Computed values

Within r2SCAN meta-GGA, Ti2PdIn [P21/m] is found to have a field gradient Vzz (Pd) of -2.89 ×10²¹ V/m², a field gradient's asymmetry (Pd) of 0.88, a quadrupole coupling size (Pd) of 46.2 MHz, a highest NQR line (Pd) of 12.5 MHz, a field gradient Vzz (In) of 8.38 ×10²¹ V/m² and a field gradient's asymmetry (In) of 0.47.
Within r2SCAN+U, Fr2PuF6 [P-3m1] is found to have an energy above hull of 0.0 meV/atom and a density of 6.78 g/cm³.
Pb2EuSbO6 [R-3] was studied in r2SCAN meta-GGA, where its effective density of valence states at 300 K equals 5.6e+20 per cm³, its distance to the next valence band of its spin equals 0.02 eV and its distance to the valence top of the other spin equals 0.05 eV.
Within r2SCAN+rVV10, a trigonal TiSe2(0001)/rhombohedral Sb2TeSe2(0001) junction is found to have a shortest distance across of 3.58 Å.
Within r2SCAN meta-GGA, Ba2AlGe [Amm2] is found to have a mean Bader basin volume (Ba) of 33.1 Å³, a mean Bader basin volume (Al) of 31.8 Å³ and a mean Bader basin volume (Ge) of 42.9 Å³.
SrIr2Al5 [Immm] was studied in r2SCAN meta-GGA (remark: metallic, and in good metals electrons carry most of the heat), where its bulk over shear modulus equals 1.46, its longitudinal sound speed equals 4.34 km/s, its transverse sound speed equals 2.60 km/s, its mean sound speed equals 2.87 km/s, its Debye temperature equals 320 K and its minimum lattice thermal conductivity equals 0.74 W/(m K).
Within r2SCAN+rVV10 with HSE06 band edges, V_Te in MgHg2Te3 [Cmc21] (site 8b at 0.16 0.33 0.87, in the growth that favours it most) (remark: further charges may be stable) is found to have a formation energy with Fermi level at valence band top (charge +2) of 0.52 eV and a formation energy with Fermi level at valence band top (charge 0) of 1.31 eV.
Within HSE06 hybrid DFT, the Bi4SnTe7(0001) surface [P-3m1] (Te termination above Bi, Te and Sn, from the bulk band edges) is found to have a surface electron affinity of 4.36 eV.
K3PuBr6 [R-3] was studied in r2SCAN+U, where its formation energy equals -2.00 eV/atom.
Fe0.55Co0.24B0.16Ta0.05 glass was studied in r2SCAN meta-GGA (remark: a learned potential made the glass), where its harmonic heat capacity (500 K) equals 0.424 J/(g K) and its harmonic heat capacity (600 K) equals 0.431 J/(g K).
Mg14HfSn [Amm2] was studied in r2SCAN meta-GGA, where its formation energy equals 0.00 eV/atom.
Within r2SCAN+rVV10, Cs8PdI6 [Pm-3m] is found to have a bulk modulus of 12 GPa.